Computed values

double perovskite RuLa2NaO6 | r2SCAN meta-GGA | unit cell volume (20 atoms): 266.4 Å³